DFT results

| formula | space group | method | result |
|---|---|---|---|
| monoclinic Rb2KNaBr4 (rubidium potassium sodium bromide) | P2/m, No. 10 | r2SCAN+rVV10 | mean Bader basin volume (Rb) 29.0 Å³; mean Bader basin volume (K) 21.2 Å³; mean Bader basin volume (Na) 10.7 Å³; mean Bader basin volume (Br) 47.2 Å³ |
| hexagonal Sr-Ir-Zn compound SrIr2Zn3 | P6/mmm, No. 191 | r2SCAN | mean Bader basin volume (Sr) 17.4 Å³; mean Bader basin volume (Ir) 22.9 Å³; mean Bader basin volume (Zn) 14.6 Å³ |
| tetragonal La-Rh-Ag compound La5RhAg4 | P4/mmm, No. 123 | r2SCAN | mean Bader basin volume (La) 24.1 Å³; mean Bader basin volume (Rh) 27.2 Å³; mean Bader basin volume (Ag) 29.8 Å³ |
| tetragonal Hf-Ni compound Hf2Ni | I4/mcm, No. 140 | r2SCAN | mean Bader basin volume (Hf) 17.8 Å³; mean Bader basin volume (Ni) 17.6 Å³ |
| trigonal K3Ag2MnBr9 (potassium silver manganese bromide) | P-3m1, No. 164 | r2SCAN+U+rVV10 | mean Bader basin volume (K) 24.4 Å³; mean Bader basin volume (Ag) 16.8 Å³; mean Bader basin volume (Mn) 11.1 Å³; mean Bader basin volume (Br) 36.5 Å³ |
| hexagonal Hf-Rh-Cu-Al compound Hf3RhCu2Al3 | P-62m, No. 189 | r2SCAN | mean Bader basin volume (Hf) 14.8 Å³; mean Bader basin volume (Rh) 29.6 Å³; mean Bader basin volume (Cu) 22.5 Å³; mean Bader basin volume (Al) 9.4 Å³ |
| orthorhombic SrCa3Si2 (strontium calcium silicide) | Pmc21, No. 26 | r2SCAN | mean Bader basin volume (Sr) 22.3 Å³; mean Bader basin volume (Ca) 16.5 Å³; mean Bader basin volume (Si) 51.1 Å³ |
| Ni3B | I-4 | r2SCAN | mean Bader basin volume (Ni) 9.6 Å³; mean Bader basin volume (B) 7.3 Å³ |
| trigonal Ca3S2Se | P-3m1, No. 164 | r2SCAN | mean Bader basin volume (Ca) 13.5 Å³; mean Bader basin volume (Se) 36.8 Å³; mean Bader basin volume (S) 33.6 Å³ |
| monoclinic Na3MnTi2Te6 (sodium manganese titanium telluride) | C2/m, No. 12 | r2SCAN+rVV10 | mean Bader basin volume (Na) 9.9 Å³; mean Bader basin volume (Mn) 13.6 Å³; mean Bader basin volume (Ti) 11.7 Å³; mean Bader basin volume (Te) 42.5 Å³ |
| tetragonal Sc2MnZnC (scandium manganese zinc carbide) | P4/mmm, No. 123 | r2SCAN | mean Bader basin volume (Sc) 11.3 Å³; mean Bader basin volume (Mn) 16.0 Å³; mean Bader basin volume (Zn) 26.5 Å³; mean Bader basin volume (C) 14.5 Å³ |
| monoclinic AgF2O | C2, No. 5 | r2SCAN+rVV10 | mean Bader basin volume (Ag) 16.5 Å³; mean Bader basin volume (O) 15.0 Å³; mean Bader basin volume (F) 14.2 Å³ |
| LiTi3S6 | P-3m1 | r2SCAN+rVV10 | mean Bader basin volume (Li) 3.4 Å³; mean Bader basin volume (Ti) 8.8 Å³; mean Bader basin volume (S) 24.7 Å³ |
| monoclinic Zr-Co compound Zr5Co2 | C2/c, No. 15 | r2SCAN | mean Bader basin volume (Zr) 18.5 Å³; mean Bader basin volume (Co) 22.8 Å³ |
| monoclinic Ba-Ag-Ga compound Ba2Ag7Ga2 | C2/m, No. 12 | r2SCAN | mean Bader basin volume (Ba) 28.1 Å³; mean Bader basin volume (Ag) 22.8 Å³; mean Bader basin volume (Ga) 20.4 Å³ |
| Mg8Cu2Ag | C2/m | r2SCAN | mean Bader basin volume (Mg) 10.6 Å³; mean Bader basin volume (Cu) 36.0 Å³; mean Bader basin volume (Ag) 49.6 Å³ |
| monoclinic At3Ba6BiSb2 | C2/m, No. 12 | r2SCAN+rVV10 | mean Bader basin volume (Ba) 31.8 Å³; mean Bader basin volume (Bi) 62.4 Å³; mean Bader basin volume (Sb) 60.6 Å³; mean Bader basin volume (At) 62.7 Å³ |
| antifluorite Cl6K2Pd | - | r2SCAN | mean Bader basin volume (K) 21.6 Å³; mean Bader basin volume (Pd) 12.5 Å³; mean Bader basin volume (Cl) 29.4 Å³ |
| MnTi2SbO8 | Cmmm | r2SCAN+U | mean Bader basin volume (Mn) 7.6 Å³; mean Bader basin volume (Ti) 6.9 Å³; mean Bader basin volume (Sb) 8.9 Å³; mean Bader basin volume (O) 12.5 Å³ |
| orthorhombic FeTiO3 (iron titanium oxide) | Cmcm, No. 63 | r2SCAN+U | mean Bader basin volume (Fe) 11.9 Å³; mean Bader basin volume (Ti) 7.8 Å³; mean Bader basin volume (O) 17.1 Å³ |
| orthorhombic Ti-Mo-Re compound TiMoRe | Cmcm, No. 63 | r2SCAN | mean Bader basin volume (Ti) 9.3 Å³; mean Bader basin volume (Mo) 15.8 Å³; mean Bader basin volume (Re) 20.7 Å³ |
| tetragonal GaSiTe4 | I-4, No. 82 | r2SCAN+rVV10 | mean Bader basin volume (Ga) 17.9 Å³; mean Bader basin volume (Si) 16.4 Å³; mean Bader basin volume (Te) 38.5 Å³ |
| orthorhombic Ba-Sr-Ca compound BaSr3Ca4 | Pmn21, No. 31 | r2SCAN | mean Bader basin volume (Ba) 46.0 Å³; mean Bader basin volume (Sr) 39.3 Å³; mean Bader basin volume (Ca) 60.8 Å³ |
| rhombohedral Ce2F4Te | R-3m, No. 166 | r2SCAN+U | mean Bader basin volume (Ce) 17.9 Å³; mean Bader basin volume (Te) 39.1 Å³; mean Bader basin volume (F) 12.2 Å³ |